DFT results

compound & symmetry & method & result & expt. \\
\hline
Cu$_{2}$BeSnTe$_{4}$ & I$\bar{4}$, tetragonal & r²SCAN+rVV10 and r²SCAN & elastic constant (C16) 0.4 GPa & - \\
aluminium selenide (Al$_{2}$Se$_{3}$) & I4$_{1}$md, tetragonal & r²SCAN+D3(BJ) & theoretical band gap 3.05 eV & Al2Se3 (α): band gap = 3.1 eV \\
La$_{3}$In & P6$_{3}$/mmc, hexagonal & r2SCAN & colour CIELAB (L*) 83; colour CIELAB (a*) 0.00; colour CIELAB (b*) 3; colour CIELAB (C*) 3 & - \\
BaNi(PO4)2 & C2/m & r²SCAN+U & elastic constant (C11) 129 GPa; elastic constant (C12) 50.9 GPa; elastic constant (C13) 26.9 GPa; elastic constant (C22) 245 GPa; elastic constant (C23) 65.0 GPa; elastic constant (C33) 138 GPa & - \\